DFT results

Crystal  Space group  Method  Superconducting gap Δ neglecting 4f magnetic moments [meV]  Relative spread of the superconducting gap, neglecting 4f magnetic moments [%]  London penetration depth in the absence of 4f moments [nm]  Superconducting coherence length without 4f magnetic moments [nm]  Phonon-enhanced Sommerfeld coefficient [mJ/(K² mol of formula units)]  Spin-summed density of states at the Fermi energy [per eV per atom]
DyNi2B2C  I4/mmm, tetragonal  DFT (r2SCAN)  1.1  120  54  46  14  0.60